Simulation summary

Crystal  Symmetry  System  Theory  Remark  Result
1T-TaS2  P-3m1  -  r²SCAN  -  bulk modulus B_0 36 GPa
orthorhombic Hf6Rh5Ir  #71  -  r²SCAN  -  imaginary dielectric function ε_2 (interband only) at 3 eV 8.7; imaginary dielectric function ε_2 (interband only) at 5 eV 13
monoclinic Ag2In2TeSe3  #5  -  r²SCAN+SOC  The undoped crystal's own electrons and holes change the coefficient by 10 μV/K or more up to 10¹⁸ per cm³ at 600 K and up to 10¹⁹ at 900 K, and the second set's often at heavier doping and lower temperature too. Those values, of which some even have their sign reversed, hang on the gap, and on giving electrons and holes the same relaxation time. r2SCAN usually makes a gap too narrow. HSE06 gives these bands a gap of 0.85 eV  undoped Seebeck coefficient along the best-conducting direction at room temperature -415 μV/K; undoped Seebeck coefficient along the best-conducting direction at 600 K -249 μV/K; undoped Seebeck coefficient along the best-conducting direction at 900 K -174 μV/K; undoped Seebeck coefficient along the second-best conducting direction at room temperature -532 μV/K; undoped Seebeck coefficient along the second-best conducting direction at 600 K -269 μV/K; undoped Seebeck coefficient along the second-best conducting direction at 900 K -187 μV/K
orthorhombic Pr4Al3Si  #25  -  r²SCAN  4f moments left out  maximum local moment m_max 0.18 μB; magnetization 0.00 T; absolute spin polarisation at the Fermi level 0.00 %; E(lowest non-FM order) − E(FM) -5 meV per magnetic atom
monoclinic CaUBr6  #15  -  r²SCAN+rVV10  -  n(U 6d) per atom summed over filled states 2.2; n(U 5f) per atom summed over filled states 2.8; U 5f-band center vs. VBM (occupied states) -0.78 eV; n(Br 4p) per atom summed over filled states 5.4; Br 4p-band center vs. VBM (occupied states) -2.56 eV
monoclinic FrCdI3  #12  (001) surface, film thickness 18.2 Å  HSE03  -  E_vac − E_VBM 6.5 eV
MnFe  P-3m1  -  r²SCAN  -  n(Mn 3d) per atom summed over filled states 5.7; DOS-weighted average of E − E_F over occupied Mn 3d states -2.81 eV; n(Fe 3d) per atom summed over filled states 6.7; DOS-weighted average of E − E_F over occupied Fe 3d states -2.96 eV
monoclinic BiTeSe  #12  -  r²SCAN+rVV10  -  electron effective mass along a direction 6° from [100] 0.096 m0; electron effective mass m_e* along the b direction 0.49 m0; electron m* at 6° relative to the a–b plane normal 0.61 m0
amorphous 87.6SiO2-12.4B2O3 (mol%)  -  -  r²SCAN with HSE06's shift  a learned potential made the glass  calculated Tauc band gap 8.461 eV; n(633 nm) 1.451
orthorhombic MgSn2Bi2  #36  -  r²SCAN  doubtful: it relaxed to a cell whose proportions differ from the given one's by over 8%  lowest ω_opt(Γ) (< 0 if imaginary) 18.83 cm^-1
rhombohedral Pt2Te3  #167  -  r²SCAN+rVV10  -  imaginary dielectric function ε_2 (interband only) at 3 eV 14; imaginary dielectric function ε_2 (interband only) at 5 eV 6.8
rhombohedral InPF6  #166  -  r²SCAN  without LO-TO splitting  highest Γ-point phonon frequency 804 cm^-1